Na₄Sr₄Ti₃GeRu₄O₂₄ (space group P4̄3m) by r2SCAN, by a search for non-collinear orders → M_tot (noncollinear) 0.00 μB per formula unit